[r²SCAN+rVV10] YAsTe [Pnma]: electron effective mass m_e* along the b direction = 0.19 m0, c-axis electron effective mass = 0.20 m0, m_e*[100] = 0.25 m0
[r²SCAN+rVV10] KEu2I5 [P21/c]: electron effective mass m_e* along the b direction = 1.4 m0, effective mass of electrons at an angle of 12° to the normal of the (100) plane = 1.6 m0, m_e* at 12° from c = 2.0 m0
[DFT-r2SCAN] RbKZrF6 [P-31c]: m_n* parallel to the (001) plane = 1.8 m0, c-axis electron effective mass = 2.1 m0
[r²SCAN+rVV10] Cs3Li2Br3Cl2 [I4/mmm]: m_n* parallel to the (001) plane = 0.39 m0, c-axis electron effective mass = 0.43 m0